At the r2SCAN+rVV10 with HSE06 band edges level, Fm-3m Au(110) on R-3c GaF3(10-14) (remark: this method failed a lab check: a barrier's change between two metals on one substrate) shows an n-type barrier height of 1.90 eV and a p-type barrier height of 5.86 eV. According to DFT-HSE06, TaSi2(10-10)/Si(001) interface with P substituted for Si (1.12×10¹⁴ atoms/cm²) (remark: an idealized interface; the same calculation in r2SCAN failed its lab check) has a Schottky barrier height for electrons, φ_Bn of 0.58 eV and a p-type Schottky barrier height of 0.57 eV. According to r2SCAN+rVV10 with HSE06 band edges, cubic BaSnO3(100) contacted by tetragonal Ti4O5(001) (remark: this method failed a lab check: a barrier's change between two metals on one substrate) has an n-type barrier height of -1.09 eV and a p-type barrier height of 3.67 eV. At the r2SCAN+rVV10 with HSE06 band edges level, tetragonal MgF2(100) contacted by cubic HfN(100) (remark: this method failed a lab check: a barrier's change between two metals on one substrate) shows an n-type barrier height of 1.60 eV and a p-type barrier height of 8.03 eV. According to r2SCAN+rVV10 with HSE06 band edges, anti-PbCl2-type Cs2S(100) contacted by cubic Laves phase YPt2(100) (remark: this method failed a lab check: a barrier's change between two metals on one substrate) has an n-type barrier height of 0.64 eV and a p-type barrier height of 2.58 eV. At the r2SCAN+rVV10 with HSE06 band edges level, I4/mmm ZrH2(101) on Ia-3 Dy2O3(110) (remark: this method failed a lab check: a barrier's change between two metals on one substrate; 4f levels left out) shows an n-type barrier height of 1.51 eV and a p-type barrier height of 3.98 eV. At the r2SCAN with HSE06 band edges level, c-BN(110) contacted by LaRu2 (remark: this method failed its lab check) shows an n-type barrier height of 2.14 eV and a p-type barrier height of 3.64 eV. According to DFT-r2SCAN, In in place of Ge at the interface of Al(001) on Ge(001) (1.55×10¹⁴ per cm²) (remark: an idealized interface; this method failed its lab check) has a Schottky barrier height for electrons, φ_Bn of 0.25 eV and a p-type Schottky barrier height of 0.10 eV. According to r2SCAN with HSE06 band edges, InAlAs2(001) contacted by Sc2Pt (remark: this method failed its lab check) has an n-type barrier height of 0.32 eV and a p-type barrier height of 1.04 eV. According to r2SCAN+rVV10 with HSE06 band edges, orthorhombic La2TiO5(100) contacted by rhombohedral Pd20Te7(01-12) (remark: this method failed a lab check: a barrier's change between two metals on one substrate) has an n-type barrier height of 2.22 eV and a p-type barrier height of 2.87 eV. According to r2SCAN+rVV10 with HSE06 band edges, cubic InSb(100) contacted by tetragonal NbP(001) (remark: this method failed a lab check: a barrier's change between two metals on one substrate) has an n-type barrier height of -0.25 eV. According to r2SCAN+rVV10 with HSE06 band edges, W(110) on top of Ca-ended CaTiO3(010) (orthorhombic perovskite structure) has an n-type barrier height of 0.27 eV. According to r2SCAN+rVV10 with HSE06 band edges, monoclinic Bi2Se3O10(110) contacted by cubic NbN(100) (remark: this method failed a lab check: a barrier's change between two metals on one substrate) has an n-type barrier height of 0.183 eV and a p-type barrier height of 4.51 eV. According to r2SCAN with HSE06 band edges, GaN(0001) contacted by PdSb (remark: this method failed its lab check) has an n-type barrier height of 0.90 eV and a p-type barrier height of 2.25 eV. According to r2SCAN+rVV10 with HSE06 band edges, hexagonal ZnO(11-20) contacted by WC-type ZrTe(10-11) (remark: this method failed a lab check: a barrier's change between two metals on one substrate) has an n-type barrier height of -0.0857 eV and a p-type barrier height of 2.61 eV. At the r2SCAN+rVV10 with HSE06 band edges level, Ru(10-11)/single-layer GaS (remark: this method failed a lab check: a barrier's change between two contacts, against spectra) shows an n-type barrier height of 0.861 eV and a p-type barrier height of 2.413 eV. At the r2SCAN with HSE06 band edges level, Si(110) contacted by Ni2Si, with Ca segregation (remark: this method failed its lab check) shows an n-type barrier height of 0.36 eV and a p-type barrier height of 0.76 eV. According to r2SCAN+rVV10 with HSE06 band edges, hexagonal CdSe(11-20) contacted by tetragonal MnGa(110) (remark: this method failed a lab check: a barrier's change between two metals on one substrate) has an n-type barrier height of -0.36 eV and a p-type barrier height of 1.82 eV. At the r2SCAN with HSE06 band edges level, ZrC on AlGaN2(000-1) (remark: this method failed its lab check) shows an n-type barrier height of 0.22 eV and a p-type barrier height of 3.96 eV. According to r2SCAN+rVV10 with HSE06 band edges, Fm-3m GdSb(100) on Pnma GeS(100) (remark: this method failed a lab check: a barrier's change between two metals on one substrate; 4f levels left out) has an n-type barrier height of 0.87 eV and a p-type barrier height of 0.82 eV. At the r2SCAN+rVV10 with HSE06 band edges level, K(110) on top of La-ended La2SiO5(010) (X1 oxyorthosilicate structure) shows an n-type barrier height of 1.34 eV. At the r2SCAN+rVV10 with HSE06 band edges level, TiC(100)/single-layer GaTe (remark: this method failed a lab check: a barrier's change between two contacts, against spectra) shows an n-type barrier height of 0.926 eV and a p-type barrier height of 1.20 eV. According to r2SCAN+rVV10 with HSE06 band edges, trigonal HfS2(0001) contacted by α2-Ti3Al(0001) (remark: this method failed a lab check: a barrier's change between two metals on one substrate) has an n-type barrier height of 0.183 eV and a p-type barrier height of 1.66 eV. According to r2SCAN with hybrid band edges, a Sc0.7Zr0.3O1.2N0.3/GaN stack (remark: a learned potential made the glass; this method failed a lab check: barrier for electrons) has an electron injection barrier of 1.148 eV.